Calculated properties

Compound  Symmetry  Method  Cell volume V (24 atoms) [Å³]
BaSr5SSe3Te2  Cm  DFT-r2SCAN  803.4